At the r2SCAN meta-GGA level, Sr2Eu2SnF10 (space group I4/mmm) shows a nearest-neighbour bond length d(Eu–F) of 2.50 Å, a nearest-neighbour bond length d(Sr–F) of 2.51 Å and a nearest-neighbour bond length d(Sn–F) of 2.53 Å.

According to r2SCAN meta-GGA, Ir2Ni5Rh5 (space group C2/m) has a Ni–Ni nearest-neighbor distance of 2.57 Å, a nearest-neighbour bond length d(Ni–Ir) of 2.58 Å, a nearest-neighbour bond length d(Ni–Rh) of 2.58 Å and a nearest-neighbour bond length d(Rh–Ir) of 2.59 Å.

At the r²SCAN+rVV10 level, C5H7CdCl2N3O3 (space group P-1) shows a nearest-neighbour bond length d(H–Cl) of 2.30 Å and a nearest-neighbour bond length d(Cd–Cl) of 2.57 Å.

According to r2SCAN meta-GGA, Hf3N2O3 (space group Cm) has a nearest-neighbour bond length d(Hf–O) of 1.99 Å and a nearest-neighbour bond length d(Hf–N) of 2.10 Å.

At the r2SCAN meta-GGA level, Ba3GdRe2O9 (space group P63/mmc) shows a nearest-neighbour bond length d(Re–O) of 1.94 Å, a nearest-neighbour bond length d(Gd–O) of 2.26 Å and a nearest-neighbour bond length d(Ba–O) of 2.79 Å.

At the r²SCAN+rVV10 level, AcBi2Rb3Se6 (space group C2/m) shows a nearest-neighbour bond length d(Bi–Se) of 2.98 Å, a nearest-neighbour bond length d(Ac–Se) of 3.10 Å and a nearest-neighbour bond length d(Rb–Se) of 3.37 Å.

According to r²SCAN+U+rVV10, VCl3·6H2O (space group P21/c) has a nearest-neighbour bond length d(O–H) of 0.97 Å, a nearest-neighbour bond length d(V–O) of 2.00 Å and a nearest-neighbour bond length d(H–Cl) of 2.05 Å.

At the r²SCAN+U level, O7P2VZn (space group P-1) shows a nearest-neighbour bond length d(P–O) of 1.48 Å, a nearest-neighbour bond length d(Zn–O) of 1.99 Å and a nearest-neighbour bond length d(V–O) of 2.08 Å.